Crystal & Space group & System & Method & Remark & Result \\
\hline
SnCuLa3Se7 & P6_3 & - & r2SCAN + SOC & - & number density of carriers of each sign without doping at 900 K 1.8e+16 per cm³ \\
CoMgF4 & I4_1md & - & r2SCAN+U & - & incompressibility 110 GPa \\
Hf0.63Al0.37O1.81 glass & - & - & r2SCAN+rVV10 & a learned potential made the glass; this method failed its lab check; its conductivities tend to be low & Allen–Feldman κ at 100 K 0.381 W m⁻¹ K⁻¹; Allen–Feldman κ at 150 K 0.550 W m⁻¹ K⁻¹; Allen–Feldman κ at 200 K 0.687 W m⁻¹ K⁻¹; Allen–Feldman κ at 250 K 0.790 W m⁻¹ K⁻¹; Allen–Feldman κ at 400 K 0.965 W m⁻¹ K⁻¹; Allen–Feldman κ at 500 K 1.02 W m⁻¹ K⁻¹ \\
Sn3Pd3Mg & R-3 & 119Sn Mössbauer spectrum & r2SCAN & - & isomeric shift of Sn referred to CaSnO3 or SnO2 1.85 mm/s; QS(Sn) 1.26 mm/s; electric field gradient V_zz at Sn -14.4 ×10²¹ V/m²; EFG asymmetry parameter η at the Sn site 0.55 \\